crystal & space group & case & functional & result \\
\hline
InPtPdLa & P$\bar{6}$m2, no. 187 & - & DFT-r2SCAN & imaginary dielectric function ε$_2$ (interband only) at 0.5 eV 87; imaginary dielectric function ε$_2$ (interband only) at 0.75 eV 45; imaginary dielectric function ε$_2$ (interband only) at 1 eV 32; imaginary dielectric function ε$_2$ (interband only) at 1.25 eV 19; imaginary dielectric function ε$_2$ (interband only) at 1.5 eV 13; imaginary dielectric function ε$_2$ (interband only) at 2 eV 7.7 \\
Sb$_4$Ta$_2$O$_{11}$ & P$\bar{1}$, no. 2 & +1.5% biaxial strain in the (001) plane & DFT-HSE06 & computed lowest direct bandgap 3.825 eV \\